crystal  symmetry  theory  calculated bandgap [eV]
RbBrI6  R-3m  HLE16  1.16
C8H7CoN3OS2  P-1, triclinic  DFT-HSE06  3.50